First-principles data

[PBEsol+SOC] SnP3 [R-3m]: superconducting temperature at other mu star (0.10) = 1.3 K, superconducting temperature at other mu star (0.16) = 0.26 K
[r2SCAN] ilmenite-type lithium metaarsenate: electron effective mass = 0.57 electron masses